compound & symmetry & method & PBEsol high-frequency dielectric constant \\
\hline
Ca$_{2}$BN$_{5}$ & R$\bar{3}$m, rhombohedral & PBEsol, on the structure from r2SCAN & 3.44 \\
cesium sodium palladium phosphide CsNaPdP$_{2}$ & Cmcm, orthorhombic & PBEsol, on the structure from r2SCAN+rVV10 & 10.04 \\
As$_{2}$Te$_{2}$Se & R$\bar{3}$m, rhombohedral & PBEsol, on the structure from r2SCAN+D4 & 37.14 \\